First-principles data

Pt2TeSe4 (P21/m) by r2SCAN+rVV10 -> ΔHf -0.37 eV atom⁻¹
YAgS2 (R-3m) by r2SCAN -> ΔHf -1.53 eV atom⁻¹
W₂TiCuAl₈ (P312, trigonal) by MACE-MPA-0 (machine-learned potential) -> ΔHf -0.14 eV atom⁻¹
Mn4Co3 (R-3) by r2SCAN -> ΔHf -0.16 eV atom⁻¹
Sn2Mo2S5Se3 (Cm), sheet, 1 layer by r2SCAN+D3(BJ)-ATM -> ΔHf -0.45 eV atom⁻¹
V₂MoGe₂ (P4/mbm, tetragonal) by r2SCAN -> ΔHf -0.17 eV atom⁻¹
ordered LaFeSi₀.₇₅Ge₁.₂₅ (Cm, monoclinic) by r2SCAN+rVV10 (remark: doubtful: it includes the strain energy of another functional's geometry) -> ΔHf -0.52 eV atom⁻¹
CdSbAs (P3m1, trigonal) by HSE06 -> ΔHf 0.07 eV atom⁻¹
Sc₄Sn (Imma, orthorhombic) by r2SCAN -> ΔHf -0.30 eV atom⁻¹
IrSbS₃ (Pnma, orthorhombic) by HSE06+D3 -> ΔHf -0.50 eV atom⁻¹
TiW₂TaSi₄ (Pmm2, orthorhombic) by r2SCAN -> ΔHf -0.18 eV atom⁻¹
SrCo₂As₂ (I4/mmm, tetragonal) by r2SCAN -> ΔHf -0.61 eV atom⁻¹
BaSrMnTe3 (Pnma) by r2SCAN+rVV10 -> ΔHf -1.56 eV atom⁻¹
Ir₁₋ₓPdₓ (x = 0.508) (Fm3̄m, cubic), chemically disordered alloy by r2SCAN -> ΔHf 0.12 eV atom⁻¹
Y5GaN6 (P2/m) by HSE06 -> ΔHf -1.45 eV atom⁻¹
Ti₃PtP₂ (Pm, monoclinic) by r2SCAN+rVV10 -> ΔHf -1.17 eV atom⁻¹
Cd3ZnSe3Te (P3m1) by r2SCAN-L -> ΔHf -0.67 eV atom⁻¹
ordered PtSe₀.₅S₀.₅ (Fmmm, orthorhombic) by PET-MAD-S 1.6 (machine-learned potential) -> ΔHf -0.44 eV atom⁻¹
Li₃Co₂GaO₆ (P3̄m1, trigonal) by r2SCAN+U -> ΔHf -1.88 eV atom⁻¹
SrPd₃Te (I4mm, tetragonal) by r2SCAN -> ΔHf -0.64 eV atom⁻¹
BeZn2SSe2 (Imm2) by PBEsol -> ΔHf -0.74 eV atom⁻¹
MgCdZnO₃ (P6₁, hexagonal) by r2SCAN -> ΔHf -1.88 eV atom⁻¹
spinel MgTi2S4 (Fd-3m) by r2SCAN -> ΔHf -1.58 eV atom⁻¹
Ru₂O₃(SO₃) (P2₁, monoclinic) by r2SCAN+rVV10 -> ΔHf -1.10 eV atom⁻¹